Calculations on CuNi$_{4}$Sc in P$\bar{6}$m2, no. 187 with DFT-r2SCAN yield a volume of the unit cell of 76.02 Å³ and a number of atoms in the cell of 6.

Calculations on PbZn4S3Se2 in C2/m with DFT-PBEsol yield a volume of the conventional unit cell of 382.3 Å³ and a number of formula units Z of 2.

With DFT-r2SCAN, we obtain for Ca$_{4}$NaB$_{3}$N$_{6}$ in Im$\bar{3}$m, no. 229 a conventional cell volume (Z = 2) of 377.8 Å³.

Calculations on AlAg$_{3}$ in Cmmm, no. 65 with DFT-PBEsol yield a cell volume V of 130.4 Å³, a number of atoms in the cell of 8 and a volume per atom of 16.30 Å³.

With DFT-PBEsol, we obtain for Nb$_{3}$Ta in Pm$\bar{3}$n, no. 223 a unit cell volume of 143.7 Å³, a number of formula units Z of 2 and a volume per atom of 17.97 Å³.

With PBE+U, we obtain for MgAgAs-type NiLuSb a cell volume (Z = 4) of 242.0 Å³ and a volume per atom of 20.17 Å³.

Calculations on Dy7Co4InGe12 in P4/m with DFT-PBE yield a cell volume (24 atoms) of 452.9 Å³ and a volume per atom of 18.87 Å³.

With MACE-MPA-0 (machine-learned potential), we obtain for Ag$_{2}$KPS$_{4}$ in I$\bar{4}$2m, no. 121 a cell volume (Z = 2) of 374.7 Å³.

With SevenNet-0+D3(BJ) (machine-learned potential), we obtain for Sc$_{2}$GeSiO$_{7}$ in Cm, no. 8 a cell volume of 266.3 Å³ and a number of formula units Z of 2.

With GFN1-xTB (tight binding), we obtain for ordered Sn$_{0.2}$Si$_{0.8}$C in Cm, no. 8 a unit cell volume (20 atoms) of 232.6 Å³.

Calculations on B$_{5}$N$_{4}$Sb in Imm2, no. 44 with PET-MAD-S 1.6 (machine-learned potential) yield a unit-cell volume (Z = 2) of 160.1 Å³ and a volume per atom of 8.007 Å³.

With DFT-PBEsol, we obtain for RbBe2BO3F2 in R32 a unit-cell volume (hexagonal axes, 27 atoms) of 340.3 Å³.

Calculations on MnNb$_{8}$ in I4/mmm, no. 139 with r²SCAN+rVV10 yield a unit cell volume (Z = 2) of 306.3 Å³.

Calculations on RuMo2Al in Ama2 with PET-MAD-S 1.6 (machine-learned potential) yield a cell volume V of 237.8 Å³ and a number of atoms in the cell of 16.

Calculations on iridium(III) sulfide in Pbcn, no. 60 with RPBE yield a conventional cell volume (20 atoms) of 325.6 Å³.

Calculations on NiK$_{3}$BrF$_{6}$ in P4/mbm, no. 127 with r²SCAN+U yield a unit cell volume (22 atoms) of 405.5 Å³.

Calculations on Ru$_{2}$LaNaO$_{6}$ in P4/mmm, no. 123 with SevenNet-l3i5 (machine-learned potential) yield a conventional cell volume of 124.3 Å³ and a number of atoms in the cell of 10.

Calculations on SeBrCl$_{3}$ in Cc, no. 9 with r²SCAN+rVV10 yield a volume of the unit cell of 545.8 Å³ and a number of formula units Z of 4.

With vdW-DF3-opt1, we obtain for Zr4TeSe3 in I4mm a cell volume V of 342.9 Å³ and a number of formula units Z of 2.

With DFT-r2SCAN, we obtain for ordered Ba$_{0.5}$Sr$_{0.5}$Sn$_{2}$ in P2/m, no. 10 a unit cell volume of 207.1 Å³ and a number of atoms in the cell of 6.

With DFT-r2SCAN, we obtain for InLa$_{12}$Ge$_{5}$ in Immm, no. 71 a unit-cell volume (36 atoms) of 1132 Å³.

With PET-OMat-S (machine-learned potential), we obtain for Ni$_{2}$YSi$_{2}$ in I4/mmm, no. 139 a cell volume V of 149.4 Å³ and a number of formula units Z of 2.

With DFT-PBEsol, we obtain for ErSi2 in P6/mmm a unit cell volume of 53.36 Å³ and a number of formula units Z of 1.

Calculations on In$_{5}$N$_{3}$As$_{2}$ in R3m, no. 160 with DFT-PBEsol yield a unit cell volume (hexagonal axes) of 596.9 Å³ and a number of atoms in the cell of 30.

With WC, we obtain for ordered Cd$_{0.25}$Zn$_{0.75}$S in P$\bar{4}$m2, no. 115 a unit-cell volume of 163.8 Å³ and a number of atoms in the cell of 8.

Calculations on Mn3Ga in Fm-3m with DFT (LDA) yield a unit cell volume (16 atoms) of 176.7 Å³.

With BLYP, we obtain for AuCu3-type In$_{3}$Tm a volume of the conventional unit cell of 106.4 Å³ and a number of atoms in the cell of 4.

With RPBE, we obtain for Cr2GeC MAX phase in P63/mmc a cell volume V (8 atoms) of 92.56 Å³.

With DFT-r2SCAN, we obtain for HgGa2O4 in C2/m a conventional cell volume (14 atoms) of 167.7 Å³ and a volume per atom of 11.98 Å³.

With MACE-MPA-0 (machine-learned potential), we obtain for GaFeBa$_{2}$ in R3m, no. 160 a unit-cell volume (hexagonal axes, Z = 3) of 478.5 Å³.

Calculations on Ga$_{2}$PtCoO$_{6}$ in P$\bar{1}$, no. 2 with r²SCAN+U yield a cell volume V (Z = 2) of 213.4 Å³ and a volume per atom of 10.67 Å³.

With SevenNet-l3i5 (machine-learned potential), we obtain for ZnReF6 in R-3 a unit cell volume (hexagonal axes, Z = 3) of 337.7 Å³.